Calculated properties

According to v2-sregTM, YMn3Ni2 in #191 (remark: not the ground state) has a mean density of states in a window of roughly ±0.2 eV centred on EF of 0.965 states/eV per atom, an electron spin polarization in an energy window around EF of -1.18 % and a largest on-site spin moment of 1.417 μ_B. According to HSE06, TiIrAgGa in #216 (on the lattice of TiIrCuGa) has a mean density of states in a window of roughly ±0.2 eV centred on EF of 0.613 states/eV per atom and an avg. Fermi velocity vF of 3.980 10⁵ m/s.